First-principles data

BeGa2Se4 in P-42m, (001) surface
functional: r2SCAN+rVV10
surface semilocal ionisation energy: 6.49 eV
surface semilocal electron affinity: 4.64 eV

Li5TcO6 in C2/m, (11-1) surface
functional: r2SCAN+rVV10
surface semilocal ionisation energy: 6.41 eV
surface semilocal electron affinity: 4.72 eV

delafossite copper gallium oxide(11$\bar{2}$0) surface in R$\bar{3}$m, against: water
functional: r2SCAN meta-GGA
surface semilocal ionisation energy: 4.75 eV
surface semilocal electron affinity: 3.41 eV

MgZnSnSe$_4$(110) surface in I$\bar{4}$
functional: r2SCAN+rVV10
surface semilocal ionisation energy: 6.37 eV
surface semilocal electron affinity: 4.97 eV

wurtzite aluminum phosphide(10$\bar{1}$0) surface in P6$_3$mc, against: water
functional: r2SCAN+rVV10
surface semilocal ionisation energy: 5.91 eV
surface semilocal electron affinity: 3.68 eV

InAlSiSe4 in I222, (110) surface
functional: r2SCAN meta-GGA
surface semilocal ionisation energy: 5.46 eV
surface semilocal electron affinity: 2.82 eV

vacancy-ordered double perovskite cesium hexabromopalladate(IV), (111) slab
functional: r2SCAN meta-GGA
surface semilocal ionisation energy: 6.28 eV
surface semilocal electron affinity: 5.31 eV

LiTe$_2$O$_4$Cl(110) surface in P4/mmm
functional: r2SCAN+rVV10
surface semilocal ionisation energy: 6.46 eV
surface semilocal electron affinity: 5.89 eV

CdGa$_2$S$_4$ (cadmium thiogallate) in I$\bar{4}$2m, (103) slab
functional: r2SCAN+rVV10
surface semilocal ionisation energy: 6.83 eV
surface semilocal electron affinity: 4.61 eV